First-principles data

DFT-r2SCAN gives Y$_3$Cu$_4$As$_4$O$_2$ in I4/mmm an E$_{hull}$ of 33 meV per atom, a cohesive energy E$_c$ of 4.91 eV atom⁻¹, a DOS(E$_F$) of 0.23 per eV per atom, a bare linear specific-heat coefficient γ$_b$ of 7.0 mJ/(mol K²) and a density ρ of 6.58 g/cm³.